Simulation summary

Q: What does DFT (r2SCAN) give for the (011) surface of Ca2Pt2Cd (Immm) (ending in half a plane of Cd over Pt)?
A: The out-of-plane displacement of outer cadmium atoms (positive away from the slab centre) is -0.01 Å.

Q: What does r2SCAN+rVV10 give for the AlPr3N(111) surface (No. 221) (a half-occupied layer of N termination above Pr3Al)?
A: The out-of-plane displacement of outer nitrogen atoms (positive away from the slab centre) is -0.48 Å.

Q: What does DFT (r2SCAN) give for the (0001) face of Y2(SO4)3 (yttrium(III) sulfate) (No. 167) (Y termination above 3 O)?
A: The out-of-plane displacement of outer yttrium atoms (positive away from the slab centre) is -0.69 Å.

Q: What does DFT (r2SCAN) give for the Mg3SbN(100) surface (No. 221) (a half-occupied layer of MgSb termination above Mg2N)?
A: The out-of-plane displacement of outer magnesium atoms (positive away from the slab centre) is -0.10 Å and the out-of-plane displacement of outer antimony atoms (positive away from the slab centre) is 0.18 Å.

Q: What does DFT (r2SCAN) give for the (110) surface of brannerite-type CuV2O6 (C2/m) (ending in O over O and V)?
A: The out-of-plane displacement of outer oxygen atoms (positive away from the slab centre) is 0.13 Å.

Task: estimate the DFT (r2SCAN) result for the Ca2TeO5(100) surface (No. 15) (Ca termination above 2 O).
Answer: out-of-plane displacement of outer calcium atoms (positive away from the slab centre) -0.23 Å

Task: estimate the r2SCAN+rVV10 result for the MgCa2Sb2(010) surface (No. 36) (Ca termination above Sb).
Answer: out-of-plane displacement of outer calcium atoms (positive away from the slab centre) -1.67 Å

Task: estimate the DFT (r2SCAN) result for the Cu3Ni(001) surface (No. 47) (a half-occupied layer of Cu termination above Cu and Ni).
Answer: out-of-plane displacement of outer copper atoms (positive away from the slab centre) -0.17 Å

Q: What does DFT (r2SCAN) give for the CdMg4S5(1110) surface (No. 119) (CdMg4S5 termination above CdMg4S5)?
A: The out-of-plane displacement of outer sulfur atoms (positive away from the slab centre) is 0.09 Å, the out-of-plane displacement of outer magnesium atoms (positive away from the slab centre) is -0.37 Å and the out-of-plane displacement of outer cadmium atoms (positive away from the slab centre) is -0.39 Å.

Task: estimate the DFT (r2SCAN) result for the (111) surface of L12 Ni3Pt (Pm-3m) (ending in Ni3Pt over Ni3Pt).
Answer: out-of-plane displacement of outer platinum atoms (positive away from the slab centre) 0.01 Å and out-of-plane displacement of outer nickel atoms (positive away from the slab centre) -0.03 Å

Task: estimate the r2SCAN+rVV10 result for the (001) surface of Ca6As3P (P21/c) (ending in half a plane of Ca2As2 over 2 Ca, AsP, 2 Ca and Ca2As2).
Answer: out-of-plane displacement of outer arsenic atoms (positive away from the slab centre) -0.42 Å and out-of-plane displacement of outer calcium atoms (positive away from the slab centre) -0.09 Å

Q: What does DFT (r2SCAN) give for the (101) surface of Au2Be (I4/mmm) (ending in half a plane of Be over Au)?
A: The out-of-plane displacement of outer beryllium atoms (positive away from the slab centre) is -0.43 Å.

Q: What does DFT (r2SCAN) give for the SnPtO4(100) surface (No. 109) (O termination above PtSnO2)?
A: The out-of-plane displacement of outer oxygen atoms (positive away from the slab centre) is 0.01 Å.

Task: estimate the DFT (r2SCAN) result for the (001) surface of CaAu2Ge2 (I4/mmm) (ending in half a plane of Au over Ge).
Answer: out-of-plane displacement of outer gold atoms (positive away from the slab centre) -0.68 Å

Task: estimate the r2SCAN+rVV10 result for the ZnCdTeSe(010) surface (No. 9) (CdTe termination above ZnSe).
Answer: out-of-plane displacement of outer cadmium atoms (positive away from the slab centre) -0.55 Å and out-of-plane displacement of outer tellurium atoms (positive away from the slab centre) 0.25 Å

Task: estimate the DFT (r2SCAN) result for the CaAs2(001) surface (No. 11) (As termination above Ca).
Answer: out-of-plane displacement of outer arsenic atoms (positive away from the slab centre) -0.63 Å